Calculated properties

G0W0 with the Wannier-Mott model (from r2SCAN) run on orthorhombic CsDyCdSe3 (Cmcm, #63) (remark: with the binding by the Wannier-Mott model; 4f levels left out) finished: calculated optical gap by G0W0 and the Bethe-Salpeter equation = 3.61 eV, energy of the lowest direct exciton by G0W0 and the Bethe-Salpeter equation = 3.61 eV [measured: band gap 2.57 eV (single crystal, (010) face)]
G0W0 with the Wannier-Mott model (from r2SCAN) run on orthorhombic NaAu3Ga4S8 (Pbam, #55) (remark: with the binding by the Wannier-Mott model) finished: calculated optical gap by G0W0 and the Bethe-Salpeter equation = 3.03 eV
G0W0 with the Wannier-Mott model (from r2SCAN) run on triclinic Sr3Ga3N5 (P-1, #2) (remark: with the binding by the Wannier-Mott model) finished: calculated optical gap by G0W0 and the Bethe-Salpeter equation = 2.69 eV, energy of the lowest direct exciton by G0W0 and the Bethe-Salpeter equation = 2.69 eV
G0W0 with the Bethe-Salpeter equation (from r2SCAN) run on trigonal PbSi2O6 (P-31m, #162) (remark: estimated for the indirect exciton, with the direct one at 3.24 eV) finished: calculated optical gap by G0W0 and the Bethe-Salpeter equation = 3.04 eV